Task: estimate the r2SCAN+rVV10 result for pyrite-type CdO$_2$.
Answer: cell volume per atom 12.3 Å^3/atom

Task: estimate the HSE06 result for hexagonal LiSrPO$_4$ in P6$_3$.
Answer: cell volume per atom 13.0 Å^3/atom